Computed values

tetragonal AuHf2ScN in P4/mmm by DFT-r2SCAN → states at the Fermi level per eV per atom of its element (Sc 3d) 0.39, states at the Fermi level per eV per atom of its element (Hf 5d) 0.50, states at the Fermi level per eV per atom of its element (Au 5d) 0.13, states at the Fermi level per eV per atom of its element (N 2p) 0.039
cubic TlAuLi2 in F-43m, electrons by HSE06 + spin-orbit coupling → Seebeck coefficient at 900 K (doping 1e+18 per cm³) -1 μV/K, Seebeck coefficient at 900 K (doping 1e+19 per cm³) -1 μV/K, Seebeck coefficient at 900 K (doping 1e+20 per cm³) -1 μV/K, Seebeck coefficient at 900 K (doping 1e+21 per cm³) 0 μV/K